First-principles data

[HSE] Sc4SiTe3 in P2/c: calculated E_gap = 0.00 eV
[r²SCAN] GeB₃₁CN₃₁ in R3m: volume per atom = 6.1 Å3/atom
[r2SCAN+rVV10] CuSrSb in P6₃/mmc: average Sr vibrational frequency ωav = 109 cm^-1, average Cu vibrational frequency ωav = 128 cm^-1, average Sb vibrational frequency ωav = 118 cm^-1
[r²SCAN] SnInY₆C₂ in Fm3̄m, fixed Y₆SnGeC₂ cell: mean nearest-neighbor separation = 2.626 angstrom, In-site bond length averaged over the 12 nearest neighbours = 3.430 angstrom
[r2SCAN+rVV10] P₂Se in Cm: electron m* (∥ b) = 0.39 m₀, electron effective mass in a direction tilted 7 degrees from the perpendicular to the ab plane = 0.56 m₀, conduction-band effective mass at 7° from the a axis = 1.3 m₀
[r2SCAN+U] TlBaNpCl6 in P-31c: volume per atom = 36.3 Å3/atom
[r2SCAN+rVV10 with HSE06 band edges] Ag2InAlTe4 in I-4, Ni on In's site, in the growth that favours it most: formation energy at the VBM for charge state +2 = 1.74 eV, formation energy at the VBM for charge state +1 = 1.29 eV, formation energy at the VBM for charge state 0 = 1.11 eV, formation energy at the VBM for charge state -1 = 1.64 eV, formation energy at the VBM for charge state -2 = 3.21 eV, formation energy at the VBM for charge state -3 = 5.63 eV
[r²SCAN] GaRhRu₂Sc₄ in R3̄m: K0 = 135 GPa
[r²SCAN] anti-Ruddlesden-Popper Ca₄P₂O: ∂Pa/∂T at constant strain at room temperature = 2.6 MPa/K, compressive thermal stress along b per unit temperature rise in a fixed cell at room temperature = 2.6 MPa/K, temperature derivative of thermal pressure in the c direction at room temperature = 3.7 MPa/K
[PBE0] Si2N2O in Cmc21, O on N's site next to O on N's site (remark: the host may rearrange around O_N–O_N(-1)): E_bind (energy cost of separating the pair) for O_N⁻ + O_N⁰ ⇌ (O_N–O_N)⁻ = 1.47 eV
[OFR2] Zr₃Se₂ in Fmmm: calculated E_gap = 0.00 eV
[r²SCAN] Ru₂NiNb₃ in Cmmm: DOS(EF) = 0.50 per eV per atom